Calculated properties

Compound  Symmetry  System  Functional  Remark  Result
monoclinic HfO2  P21/c  Si on Hf's site next to a vacancy of Hf  PBE0  the host may rearrange around Si_Hf–v_Hf(0); Si_Hf–v_Hf can rearrange into a lower defect  transition level above valence band (0/-3) 2.09 eV
K$_{4}$B$_{10}$O$_{15}$(OH)$_{4}$  C2/c  Pm$_{K}$, at (0.22, 0.39, 0.35), Wyckoff 8f  r2SCAN with HSE06 band edges  4f levels left out  transition level above valence band (+2/+1) 4.04 eV; transition level below conduction band (+2/+1) 2.97 eV; transition level above valence band (+1/0) 5.14 eV; transition level below conduction band (+1/0) 1.87 eV; transition level above valence band (0/-1) 5.73 eV; transition level below conduction band (0/-1) 1.28 eV